{"formula": "TiZrSiGe", "sg": "Pm, No. 6", "case": "neutral zirconium-on-titanium antisite defect (7-fold site), 32-atom cell, from the pure elements", "xc": "DFT-r2SCAN", "energy of formation [eV]": -0.42}
{"formula": "SnGe14Si", "sg": "P3m1, No. 156", "case": "neutral silicon-on-tin antisite defect, 64-atom cell, from the pure elements", "xc": "DFT-HSE06", "remark": "doubtful: it includes the strain energy of another functional's geometry", "energy of formation [eV]": -0.42}
{"formula": "thiospinel Ni2CoS4", "sg": "Fd-3m", "case": "neutral S vacancy, S-rich", "xc": "DFT-r2SCAN", "energy of formation [eV]": 1.88}
{"formula": "Sn3SiGe4", "sg": "Amm2, No. 38", "case": "neutral silicon-on-germanium antisite defect (site 2 of 3), 32-atom cell, from the pure elements", "xc": "SevenNet-0 (machine-learned potential)", "energy of formation [eV]": 0.13}
{"formula": "In6P2As3Sb", "sg": "P2/m, No. 10", "case": "neutral arsenic monovacancy (site 1 of 2), 24-atom cell, from the pure elements", "xc": "DFT-r2SCAN", "energy of formation [eV]": 0.71}
{"formula": "InTi3", "sg": "Pm-3n, No. 223", "case": "neutral indium monovacancy, 32-atom cell, Ti-rich", "xc": "DFT-HSE06", "remark": "doubtful: it includes the strain energy of another functional's geometry", "energy of formation [eV]": 3.46}
{"formula": "Sn7Ge5Si4", "sg": "P1, No. 1", "case": "neutral tin-on-germanium antisite defect (next to 1 Ge and 3 Sn), 32-atom cell, from the pure elements", "xc": "DFT-PBEsol", "energy of formation [eV]": 0.11}
{"formula": "CoNb4As", "sg": "P4/mcc, No. 124", "case": "neutral arsenic-on-niobium antisite defect, 24-atom cell, from the pure elements", "xc": "vdW-DF-cx", "remark": "doubtful: it includes the strain energy of another functional's geometry", "energy of formation [eV]": 0.40}